formula, symmetry, method, remark, magnetic moment per formula unit [μB]
montroseite VO2H, -, DFT (r2SCAN), -, 2.0
HfTiVTe6, P3m1, vdW-DF-C09, another spin order may be lower, 1.25
SiO2, I-4, DFT (r2SCAN), -, 0.00
Rh4YLi, R-3m, DFT (r2SCAN), the magnetic order is undecided, 0.1
Cs2MnHgF6, Fm-3m, PBEsol+U, other calculations of this phase find no net moment, 3.0
Mg4Cu3As4, P-42m, DFT (r2SCAN), -, 0.00
CoRh2, C2/m, DFT-PBEsol, doubtful; another spin order may be lower, 2.42
Er2SbO2, I4/mmm, LDA+U, another spin order may be lower, 5.61